Simulation summary

When Tb5Pd2In4 in Pbam is calculated with r²SCAN, the unit cell volume (22 atoms) is 536.4 Å³.
We ran PET-MAD-S 1.6 (machine-learned potential) on Fr2Pt2Br3Cl3 in R-3m and found that its unit cell volume (hexagonal axes) is 837.7 Å³ and its number of atoms in the cell is 30.
When MgCdTe2 in I-42d is calculated with DFT-LDA, the unit cell volume is 521.3 Å³ and the number of atoms in the cell is 16.
We ran SG4 on MgZnGe2As4 in Pc and found that its unit cell volume is 374.5 Å³ and its number of formula units Z is 2.
We ran PET-OMat-S (machine-learned potential) on Cu3Sn in P63/mmc and found that its unit cell volume is 116.0 Å³ and its number of formula units Z is 2.
We ran GGA-PBEsol on Y2AgAuTe in Amm2 and found that its unit cell volume (Z = 2) is 256.0 Å³.
We ran GGA-PBE on TiRuV4W2O20 in Pm and found that its unit cell volume is 445.4 Å³ and its number of formula units Z is 1.
We ran GGA-PBEsol on NaIrS2 in P-3m1 and found that its unit cell volume is 71.09 Å³ and its number of atoms in the cell is 4.